crystal	symmetry	method	Vzz at the As nucleus [×10²¹ V/m²]	EFG asymmetry parameter η at the As site	size of the As NMR quadrupolar coupling CQ [MHz]	highest As NQR frequency [MHz]	Vzz at the P nucleus [×10²¹ V/m²]	EFG asymmetry parameter η at the P site
hexagonal Rb6AsP	P-6m2	r2SCAN+rVV10	2.41	0.00	18.2	9.08	0.58	0.00